Calculated properties

Within PBEsol, LaAuO2 (space group R-3m, rhombohedral) (at 4 GPa) is found to have a static k value of 13.

NbAs(001) (I41md)/TiW(100) (Fd-3m) [bcc (100)] was studied in r2SCAN+rVV10, where its shortest distance across the interface equals 2.33 Å.

Within r2SCAN+rVV10 with HSE06 band edges, the NaBr(100) (Fm-3m)/Sb2Te2Se(0001) (R-3m) heterointerface is found to have a valence-band offset (NaBr minus Sb2Te2Se) of -2.10 eV and a conduction-band offset (NaBr minus Sb2Te2Se) of 3.03 eV.

Bi2(SeO4)(TeO3)2 (space group C2/c, monoclinic) was studied in r2SCAN, where its root-mean-square displacement of bismuth atoms along a at 298 K equals 0.122 Å, its RMS atomic displacement (Bi, b axis, 298 K) equals 0.107 Å, its r.m.s. amplitude of thermal vibration of Bi along the c-axis at T = 298 K equals 0.100 Å, its root-mean-square displacement of tellurium atoms along a at 298 K equals 0.097 Å, its RMS atomic displacement (Te, b axis, 298 K) equals 0.113 Å and its r.m.s. amplitude of thermal vibration of Te along the c-axis at T = 298 K equals 0.098 Å.

SrBi2Ta2O9(100) (Cmc21)/BaI2(100) (Pnma) was studied in r2SCAN+rVV10, where its shortest distance across the interface equals 2.77 Å.

The N_i defect in glassy Sr–Ti–O (20 at.% Sr, 20 at.% Ti and 60 at.% O) was studied in HSE06 (remark: this method missed its lab check; a learned potential made the glass), where its standard deviation over sites of the vertical charge transition level above the VBM, charge +1 to 0 equals 0.47 eV, its standard deviation over sites of the vertical charge transition level above the VBM, charge 0 to +1 equals 0.39 eV, its standard deviation over sites of the vertical charge transition level above the VBM, charge 0 to -1 equals 0.23 eV, its standard deviation over sites of the vertical charge transition level above the VBM, charge -1 to 0 equals 0.34 eV, its standard deviation over sites of the vertical charge transition level above the VBM, charge -2 to -1 equals 0.28 eV and its standard deviation over sites of the vertical charge transition level above the VBM, charge -2 to -3 equals 0.53 eV.

Mg2GaPN4 (space group Pmn21) was studied in r2SCAN+rVV10, where its formation enthalpy equals -1.0 eV per atom.

Cd3Te2Se (space group Cc) was studied in r2SCAN with spin–orbit coupling (remark: The undoped crystal's own electrons and holes change the coefficient by 10 μV/K or more up to 10¹⁸ per cm³ at 900 K, and the second set's often at heavier doping and lower temperature too. Those values hang on the gap, and on giving electrons and holes the same relaxation time. r2SCAN usually makes a gap too narrow. HSE06 gives these bands a gap of 1.23 eV), where its intrinsic electrical conductivity in the most conductive direction divided by the relaxation time at 600 K equals 0.00063 ×10¹⁸ per Ω m s, its intrinsic electrical conductivity in the most conductive direction divided by the relaxation time at 900 K equals 0.021 ×10¹⁸ per Ω m s, its relaxation-time-normalized conductivity at 600 K (undoped, second-highest principal value) equals 0.00061 ×10¹⁸ per Ω m s, its relaxation-time-normalized conductivity at 900 K (undoped, second-highest principal value) equals 0.020 ×10¹⁸ per Ω m s, its σ3/τ (undoped, 600 K) equals 0.00061 ×10¹⁸ per Ω m s and its σ3/τ (undoped, 900 K) equals 0.020 ×10¹⁸ per Ω m s.

Within r2SCAN, MoTeO6 (space group R-3) (at 300 K) is found to have a κL along a of 18 W m⁻¹ K⁻¹, a lattice contribution to the b-axis thermal conductivity of 18 W m⁻¹ K⁻¹ and a κL,c of 25 W m⁻¹ K⁻¹.

The (110) surface of Sr2Mn3Bi2O2 (space group I4/mmm) (ending in Mn (out of Mn2O2) over Sr2MnBi2) was studied in r2SCAN, where its work function φ equals 3.7 eV.

Within r2SCAN with HSE06 band edges, the V_Zn defect in ordered Cd0.75Zn0.25O (space group Pmn21, orthorhombic) (remark: further charges may be stable) is found to have a number of singly occupied orbitals in the +2 charge state of 0.00, a number of singly occupied orbitals in the 0 charge state of 0.00, a number of singly occupied orbitals in the -1 charge state of 1 and a number of singly occupied orbitals in the -2 charge state of 0.00.

Ag2SiS3 (space group P21/c, monoclinic) was studied in r2SCAN with spin–orbit coupling, where its valence-band spin splitting Δv equals 0.00 meV, its valence-band spin-splitting coefficient α equals 0.00 eV Å, its conduction-band spin splitting equals 0.00 meV and its spin-splitting coefficient α for conduction electrons equals 0.00 eV Å.

Within r2SCAN with spin–orbit coupling, holes in FePS (space group P21/c) (remark: The undoped crystal's own electrons and holes change the coefficient by 10 μV/K or more up to 10¹⁹ per cm³ at 600 K and up to 10²⁰ at 900 K, and the second set's often at heavier doping and lower temperature too. Those values, of which some even have their sign reversed, hang on the gap, and on giving electrons and holes the same relaxation time. r2SCAN usually makes a gap too narrow) is found to have a thermoelectric power (TEP) at 300 K with doping of 1e+18 per cubic centimetre of 719 μV/K, a thermoelectric power (TEP) at 300 K with doping of 1e+19 per cubic centimetre of 522 μV/K, a thermoelectric power (TEP) at 300 K with doping of 1e+20 per cubic centimetre of 328 μV/K and a thermoelectric power (TEP) at 300 K with doping of 1e+21 per cubic centimetre of 157 μV/K.

The (100) surface of SnTa2O6 (space group C2/c) (ending in half a plane of Sn over O, from the bulk band edges) was studied in HSE06, where its conduction band minimum below the vacuum level equals 2.5 eV.

Cr3Se2S2 (space group C2/m, monoclinic) was studied in r2SCAN with spin–orbit coupling, where its total spin magnetisation (μ₀M_spin) equals 0.90 T.

Within r2SCAN and PBEsol+U, tetragonal CaFeAsF is found to have a high-frequency dielectric constant ε∞ of 14.8, an ε_ionic of 7.38, a RI of 3.84, an optical anisotropy Δn of 2.112, a below-gap reflectance of 0.345 and an electronic polarisability of 12.9 Å³ per formula unit.